First-principles data

[DFT (PBE)] Pb3Zn3S5Te in P3m1: unit cell volume (Z = 1) = 346.9 Å³
[DFT (PBEsol)] Mo2NiPd11Zn2 in I4/mmm: unit cell volume = 452.8 Å³, number of atoms in the cell = 32
[r²SCAN+SOC] FrAu3S2 in P-3m1: unit cell volume = 184.0 Å³, number of atoms in the cell = 6
[DFT (r2SCAN)] Li4BiInO6 in P2/c: cell volume V = 248.2 Å³, number of atoms in the cell = 24